Calculated properties

Ag5SiTe6 (space group C2/m, No. 12) by r2SCAN+rVV10 -> electric field gradient V_zz at Si 0.42 ×10²¹ V/m², Si quadrupolar asymmetry parameter η_Q 0.01
Ga2Ag4Y (space group Cmmm, No. 65) by r2SCAN -> width of the photon-energy range with hyperbolic dispersion 0.00 eV, absorptive part ε_2 of the interband dielectric function averaged from 800 to 2500 nm 32
UPa2NaO8 (space group F222, No. 22) by r2SCAN -> electron effective mass along b 6.8 m0, effective electron mass in the a direction 9.9 m0
Ti4BiS8 (space group F-43m, No. 216) by HSE06 -> calculated minimum direct band gap 0.95 eV
InAu6Ag5 (space group Immm, No. 71) by r2SCAN -> plasma energy 7.86 eV, rms electron group velocity at E_F 12.4 ×10⁵ m/s, figure of merit ρ_0λ 10.1 ×10⁻¹⁶ Ω m², lowest Drude plasma frequency 7.62 eV, largest principal value of ω_p 8.03 eV, ρ_0λ along the best axis 9.75 ×10⁻¹⁶ Ω m²
MnMgCaCl6 (space group P4_2nm, No. 102) by r2SCAN+U -> effective mass of electrons 6.50 m0
CuErBaTe2Se (space group Cmcm, No. 63) by r2SCAN+rVV10 -> n-type DOS effective mass 0.49 m0, effective DOS N_c (T = 300 K) 8.5e+18 per cm³, energy offset of the second conduction band from the first 0.55 eV, effective mass (holes) 0.52 m0, hole DOS mass m_dh 0.59 m0, effective density of states in the valence band at 300 K 1.1e+19 per cm³
Rh4TiSc3 (space group P4/mmm, No. 123) by r2SCAN -> shear modulus of elasticity 43.7 GPa, Young's modulus E 120 GPa, Poisson's coefficient ν 0.37, calculated density 7.65 g cm⁻³, bulk modulus (K) 155 GPa, universal anisotropy 1.2
GeClBr (space group C2/m, No. 12), at 2 GPa by HSE06 -> calculated E_g (direct) 3.106 eV
O66.67Sn33.33 glass, F_i center, mean over sites by HSE06 (remark: this method failed its lab check; a learned potential made the glass) -> ε(0/−) − E_v 1.12 eV, E_c − ε(0/−) 1.19 eV
Se66Si34 glass by r2SCAN with HSE06's shift (remark: a learned potential made the glass) -> refractive index at 1550 nm 2.099
Sr2PH (space group P2_1/c, No. 14) by r2SCAN shifted to the HSE06 gap -> n(0) 2.41, high-frequency dielectric constant 5.83, refractive index at 589 nm 2.72, birefringence Δn at long wavelengths 0.035, refractive-index anisotropy at 589 nm 0.075, direct absorption onset at α = 1 μm⁻¹ 2.47 eV